Calculated properties

the Ta-Ni-Pt compound TaNi2Pt6 (C2/m) was studied in r²SCAN, where its minimum tantalum–platinum bond distance d_min equals 2.65 Å, its minimum nickel–platinum bond distance d_min equals 2.68 Å and its NN Pt–Pt separation equals 2.70 Å.
the La-Mg-Pt-Al compound LaMgPtAl (C2/m) was studied in r²SCAN, where its minimum platinum–aluminum bond distance d_min equals 2.55 Å, its minimum magnesium–platinum bond distance d_min equals 2.82 Å and its minimum lanthanum–platinum bond distance d_min equals 2.97 Å.
C14H22I2N2O4PtS2 (P-1) was studied in r2SCAN+rVV10, where its minimum hydrogen–oxygen bond distance d_min equals 1.01 Å, its minimum hydrogen–carbon bond distance d_min equals 1.08 Å, its minimum carbon–oxygen bond distance d_min equals 1.33 Å, its minimum nitrogen–carbon bond distance d_min equals 1.34 Å, its minimum oxygen–sulfur bond distance d_min equals 1.52 Å and its minimum nitrogen–platinum bond distance d_min equals 2.02 Å.
Within r²SCAN, the scandium silver sulfide Sc2AgS (Cmcm) is found to have a minimum scandium–sulfur bond distance d_min of 2.53 Å and a NN Ag–Ag separation of 2.74 Å.
Within r²SCAN, the Ca-Rh-Zn compound Ca3RhZn2 (Pnma) is found to have a minimum rhodium–zinc bond distance d_min of 2.52 Å and a minimum calcium–rhodium bond distance d_min of 2.95 Å.
MgAu2Zn (P4/mmm) was studied in r²SCAN, where its minimum gold–zinc bond distance d_min equals 2.78 Å and its minimum magnesium–gold bond distance d_min equals 2.78 Å.
Within r²SCAN, Zr2As2TeSe (Imm2) is found to have a NN As–As separation of 2.56 Å, a minimum zirconium–selenium bond distance d_min of 2.82 Å, a minimum zirconium–arsenic bond distance d_min of 2.84 Å and a minimum zirconium–tellurium bond distance d_min of 2.88 Å.
Within r²SCAN, CsRb2Ca2F7 (I4/mmm) is found to have a minimum calcium–fluorine bond distance d_min of 2.22 Å, a minimum rubidium–fluorine bond distance d_min of 2.72 Å and a minimum cesium–fluorine bond distance d_min of 3.16 Å.
the chromium tin selenide CrSnSe2 (P21/m) was studied in r2SCAN+rVV10, where its minimum chromium–selenium bond distance d_min equals 2.48 Å and its minimum tin–selenium bond distance d_min equals 2.90 Å.
Within r²SCAN, La2RhIrAl4 (Amm2) is found to have a minimum iridium–aluminum bond distance d_min of 2.55 Å, a minimum rhodium–aluminum bond distance d_min of 2.57 Å, a minimum lanthanum–rhodium bond distance d_min of 2.84 Å and a minimum lanthanum–iridium bond distance d_min of 2.89 Å.
Ca2Ag7In12 (P-6) was studied in r²SCAN, where its minimum silver–indium bond distance d_min equals 2.75 Å and its minimum calcium–silver bond distance d_min equals 3.30 Å.
Within r²SCAN, the rubidium sodium neptunium oxide RbNa2NpO5 (Immm) is found to have a minimum neptunium–oxygen bond distance d_min of 1.93 Å, a minimum sodium–oxygen bond distance d_min of 2.31 Å and a minimum rubidium–oxygen bond distance d_min of 3.05 Å.
Within r2SCAN+U, ordered Sr0.5Ca3.5Mn3TiO12 (Amm2) is found to have a minimum manganese–oxygen bond distance d_min of 1.87 Å, a minimum titanium–oxygen bond distance d_min of 1.91 Å, a minimum calcium–oxygen bond distance d_min of 2.31 Å and a minimum strontium–oxygen bond distance d_min of 2.40 Å.
Within r²SCAN, the Nb-Co-Ru-Ga compound NbCoRuGa (F-43m) is found to have a minimum cobalt–gallium bond distance d_min of 2.63 Å, a minimum niobium–cobalt bond distance d_min of 2.63 Å and a minimum niobium–ruthenium bond distance d_min of 2.63 Å.
ordered SrIr2Sb0.5As1.5 (P-4m2) was studied in r²SCAN, where its minimum iridium–arsenic bond distance d_min equals 2.46 Å, its minimum iridium–antimony bond distance d_min equals 2.56 Å and its minimum strontium–arsenic bond distance d_min equals 3.29 Å.
Within r²SCAN, La5IrGe2N (Cmc21) is found to have a minimum lanthanum–nitrogen bond distance d_min of 2.39 Å, a minimum iridium–germanium bond distance d_min of 2.71 Å, a minimum lanthanum–iridium bond distance d_min of 2.92 Å and a minimum lanthanum–germanium bond distance d_min of 3.07 Å.